Simulation summary

At the r2SCAN level, Rb6TiF12 in R-3 shows a formation energy relative to the convex hull of 75 meV per atom, an E_coh per atom of 3.89 eV per atom, a density of states at the Fermi level of 0.73 per eV per atom, an unenhanced Sommerfeld coefficient γ of 32.9 mJ/(mol K²) and a ρ of 3.20 g/cm3.

At the r2SCAN level, TaNi5 in Cmmm shows a formation energy relative to the convex hull of 28 meV per atom, an E_coh per atom of 5.40 eV per atom, a density of states at the Fermi level of 0.72 per eV per atom, an unenhanced Sommerfeld coefficient γ of 10.20 mJ/(mol K²), a ρ of 11.43 g/cm3 and a formation enthalpy with spin-orbit coupling of -0.203 eV per atom.

At the r2SCAN level, Pd8As2P in C2/m shows a formation energy relative to the convex hull of 28 meV per atom, an E_coh per atom of 4.21 eV per atom, a density of states at the Fermi level of 0.28 per eV per atom, an unenhanced Sommerfeld coefficient γ of 7.2 mJ/(mol K²) and a ρ of 10.31 g/cm3.

At the r2SCAN level, L12 WCo3 shows a formation energy relative to the convex hull of 147 meV per atom, an E_coh per atom of 5.39 eV per atom, a density of states at the Fermi level of 0.32 per eV per atom, an unenhanced Sommerfeld coefficient γ of 3.04 mJ/(mol K²), a ρ of 13.22 g/cm3 and a formation enthalpy with spin-orbit coupling of 0.151 eV per atom.

At the r2SCAN level, Ti2V4C3S3 in C2/c shows a formation energy relative to the convex hull of 68 meV per atom, an E_coh per atom of 6.03 eV per atom, a density of states at the Fermi level of 0.42 per eV per atom, an unenhanced Sommerfeld coefficient γ of 11.9 mJ/(mol K²) and a ρ of 5.10 g/cm3.

At the r2SCAN level, BaAgZn3 in Fmm2 shows a formation energy relative to the convex hull of 72 meV per atom, an E_coh per atom of 2.05 eV per atom, a density of states at the Fermi level of 0.51 per eV per atom, an unenhanced Sommerfeld coefficient γ of 5.95 mJ/(mol K²) and a ρ of 6.50 g/cm3.

According to r2SCAN, Ba2MgAg4Ga3 in P-4m2 has a formation energy relative to the convex hull of 76 meV per atom, an E_coh per atom of 2.86 eV per atom, a density of states at the Fermi level of 0.69 per eV per atom, an unenhanced Sommerfeld coefficient γ of 16.3 mJ/(mol K²) and a ρ of 6.49 g/cm3.

At the r²SCAN+U level, K2NiRh3F12 in R-3m shows a formation energy relative to the convex hull of 60 meV per atom, a density of states at the Fermi level of 0.25 per eV per atom, an unenhanced Sommerfeld coefficient γ of 10.8 mJ/(mol K²) and a ρ of 3.96 g/cm3.

According to r2SCAN, BaAg8In4 in I4/mmm has a formation energy relative to the convex hull of 93 meV per atom, an E_coh per atom of 2.77 eV per atom, a density of states at the Fermi level of 0.34 per eV per atom, an unenhanced Sommerfeld coefficient γ of 10.5 mJ/(mol K²) and a ρ of 8.68 g/cm3.

According to r2SCAN, VRh2Pt in P4/mmm has a formation energy relative to the convex hull of 0.0 meV per atom, an E_coh per atom of 5.78 eV per atom, a density of states at the Fermi level of 0.82 per eV per atom, an unenhanced Sommerfeld coefficient γ of 7.72 mJ/(mol K²), a ρ of 13.54 g/cm3 and a formation enthalpy with spin-orbit coupling of -0.471 eV per atom.

According to r2SCAN, Mg5PdAu2Sn2 in P4/mbm has a formation energy relative to the convex hull of 110 meV per atom, an E_coh per atom of 2.99 eV per atom, a density of states at the Fermi level of 0.30 per eV per atom, an unenhanced Sommerfeld coefficient γ of 7.1 mJ/(mol K²), a ρ of 7.03 g/cm3 and a formation enthalpy with spin-orbit coupling of -0.390 eV per atom.

According to r2SCAN, Ag3AuIn in Pnma has a formation energy relative to the convex hull of 44 meV per atom, an E_coh per atom of 2.96 eV per atom, a density of states at the Fermi level of 0.32 per eV per atom, an unenhanced Sommerfeld coefficient γ of 3.75 mJ/(mol K²), a ρ of 11.54 g/cm3 and a formation enthalpy with spin-orbit coupling of -0.075 eV per atom.

At the r2SCAN level, Sr2Pd3Si2 in C2/m shows a formation energy relative to the convex hull of 76 meV per atom, an E_coh per atom of 4.32 eV per atom, a density of states at the Fermi level of 0.23 per eV per atom, an unenhanced Sommerfeld coefficient γ of 3.78 mJ/(mol K²) and a ρ of 6.16 g/cm3.

At the r2SCAN level, VRh2Pt6 in C2/m shows a formation energy relative to the convex hull of 41 meV per atom, an E_coh per atom of 5.77 eV per atom, a density of states at the Fermi level of 1.01 per eV per atom, an unenhanced Sommerfeld coefficient γ of 21.51 mJ/(mol K²), a ρ of 17.94 g/cm3 and a formation enthalpy with spin-orbit coupling of -0.253 eV per atom.

According to r2SCAN, Sc3C2Sb in P63/mmc has a formation energy relative to the convex hull of 64 meV per atom, an E_coh per atom of 5.71 eV per atom, a density of states at the Fermi level of 0.53 per eV per atom, an unenhanced Sommerfeld coefficient γ of 7.50 mJ/(mol K²), a ρ of 4.69 g/cm3 and a formation enthalpy with spin-orbit coupling of -0.734 eV per atom.

According to r2SCAN, Na21Ba14CaN6 in C2/m has a formation energy relative to the convex hull of 1 meV per atom, an E_coh per atom of 2.25 eV per atom, a density of states at the Fermi level of 0.45 per eV per atom, an unenhanced Sommerfeld coefficient γ of 44.5 mJ/(mol K²) and a ρ of 2.46 g/cm3.

According to r2SCAN, CrFe4Pd15 in P4/mmm has a formation energy relative to the convex hull of 10 meV per atom, an E_coh per atom of 4.33 eV per atom, a density of states at the Fermi level of 0.65 per eV per atom, an unenhanced Sommerfeld coefficient γ of 30.6 mJ/(mol K²) and a ρ of 10.74 g/cm3.

According to r2SCAN, Ca2Pd4GaGe3 in P-4m2 has a formation energy relative to the convex hull of 29 meV per atom, an E_coh per atom of 4.23 eV per atom, a density of states at the Fermi level of 0.47 per eV per atom, an unenhanced Sommerfeld coefficient γ of 11.1 mJ/(mol K²) and a ρ of 7.04 g/cm3.

According to r2SCAN, Y5Pd4Ga in P4/mmm has a formation energy relative to the convex hull of 46 meV per atom, an E_coh per atom of 4.83 eV per atom, a density of states at the Fermi level of 0.54 per eV per atom, an unenhanced Sommerfeld coefficient γ of 12.8 mJ/(mol K²) and a ρ of 7.19 g/cm3.

At the r2SCAN level, La5AuSn3 in P63/mcm shows a formation energy relative to the convex hull of 38 meV per atom, an E_coh per atom of 4.54 eV per atom, a density of states at the Fermi level of 0.62 per eV per atom, an unenhanced Sommerfeld coefficient γ of 13.23 mJ/(mol K²), a ρ of 7.21 g/cm3 and a formation enthalpy with spin-orbit coupling of -0.886 eV per atom.

At the r2SCAN level, YCoIn in C2/m shows a formation energy relative to the convex hull of 92 meV per atom, an E_coh per atom of 4.07 eV per atom, a density of states at the Fermi level of 0.51 per eV per atom, an unenhanced Sommerfeld coefficient γ of 3.63 mJ/(mol K²) and a ρ of 6.85 g/cm3.

According to r2SCAN, MnRhCuSn in F-43m has a formation energy relative to the convex hull of 63 meV per atom, an E_coh per atom of 4.23 eV per atom, a density of states at the Fermi level of 0.43 per eV per atom, an unenhanced Sommerfeld coefficient γ of 4.08 mJ/(mol K²), a ρ of 9.34 g/cm3 and a formation enthalpy with spin-orbit coupling of -0.266 eV per atom.

At the r2SCAN level, TbNi5Ge3 in Pnma shows a formation energy relative to the convex hull of 0.0 meV per atom, a density of states at the Fermi level of 0.46 per eV per atom, an unenhanced Sommerfeld coefficient γ of 9.72 mJ/(mol K²) and a ρ of 9.03 g/cm3.

At the r2SCAN level, LaSc2O4 in Cmcm shows a formation energy relative to the convex hull of 71 meV per atom, an E_coh per atom of 6.93 eV per atom, a density of states at the Fermi level of 0.20 per eV per atom, an unenhanced Sommerfeld coefficient γ of 3.22 mJ/(mol K²) and a ρ of 5.46 g/cm3.

According to r2SCAN, Na2Pt3In in R-3m has a formation energy relative to the convex hull of 7 meV per atom, an E_coh per atom of 4.09 eV per atom, a density of states at the Fermi level of 0.37 per eV per atom, an unenhanced Sommerfeld coefficient γ of 5.28 mJ/(mol K²), a ρ of 10.9 g/cm3 and a formation enthalpy with spin-orbit coupling of -0.459 eV per atom.

At the r2SCAN level, VNiRuIr in Pmmm shows a formation energy relative to the convex hull of 0.0 meV per atom, an E_coh per atom of 6.01 eV per atom, a density of states at the Fermi level of 0.52 per eV per atom, an unenhanced Sommerfeld coefficient γ of 4.88 mJ/(mol K²), a ρ of 13.14 g/cm3 and a formation enthalpy with spin-orbit coupling of -0.329 eV per atom.

At the r2SCAN level, V7W in R-3m shows a formation energy relative to the convex hull of 9 meV per atom, an E_coh per atom of 5.11 eV per atom, a density of states at the Fermi level of 1.18 per eV per atom, an unenhanced Sommerfeld coefficient γ of 22.32 mJ/(mol K²), a ρ of 8.19 g/cm3 and a formation enthalpy with spin-orbit coupling of -0.018 eV per atom.

At the r2SCAN level, Au3InSn in Pmmn shows a formation energy relative to the convex hull of 26 meV per atom, an E_coh per atom of 3.33 eV per atom, a density of states at the Fermi level of 0.37 per eV per atom, an unenhanced Sommerfeld coefficient γ of 4.40 mJ/(mol K²), a ρ of 12.88 g/cm3 and a formation enthalpy with spin-orbit coupling of -0.145 eV per atom.

At the r2SCAN level, Ni3Cu2Zn3 in Immm shows a formation energy relative to the convex hull of 32 meV per atom, an E_coh per atom of 3.43 eV per atom, a density of states at the Fermi level of 0.32 per eV per atom, an unenhanced Sommerfeld coefficient γ of 6.08 mJ/(mol K²) and a ρ of 8.97 g/cm3.

At the r2SCAN level, TiIrP in P21/m shows a formation energy relative to the convex hull of 23 meV per atom, an E_coh per atom of 6.17 eV per atom, a density of states at the Fermi level of 0.35 per eV per atom, an unenhanced Sommerfeld coefficient γ of 2.49 mJ/(mol K²), a ρ of 10.79 g/cm3 and a formation enthalpy with spin-orbit coupling of -1.096 eV per atom.

At the r2SCAN level, Mo2Ni6Rh in C2/m shows a formation energy relative to the convex hull of 29 meV per atom, an E_coh per atom of 5.01 eV per atom, a density of states at the Fermi level of 0.59 per eV per atom, an unenhanced Sommerfeld coefficient γ of 12.60 mJ/(mol K²) and a ρ of 10.09 g/cm3.

According to r2SCAN, YAgSn in P63mc has a formation energy relative to the convex hull of 0.0 meV per atom, an E_coh per atom of 4.08 eV per atom, a density of states at the Fermi level of 0.13 per eV per atom, an unenhanced Sommerfeld coefficient γ of 0.87 mJ/(mol K²), a ρ of 7.34 g/cm3 and a formation enthalpy with spin-orbit coupling of -0.668 eV per atom.